Calculated properties

Crystal	Space group	Theory	Remark	Result
SrLaScO₄	Cmc2₁	r2SCAN	has imaginary modes	most imaginary phonon frequency -126 cm-1; highest phonon frequency 739 cm-1
PbSn on amorphous HfO2	-	r2SCAN with HSE06 band edges	a learned potential made the glass; doubtful	hole barrier 3.75 eV
Tl₃Bi₂ScS₆	C2/m	r2SCAN shifted to the HSE06 gap + spin-orbit coupling	-	refractive index at 589 nm (along c) 4.44; refractive index at 589 nm (perpendicular to the bc plane) 4.54; refractive index at 589 nm (along b) 4.57
Cs8Mg3Sn(SeO4)8·24H2O	P-1	HSE06	-	calculated band gap with spin-orbit coupling 4.47 eV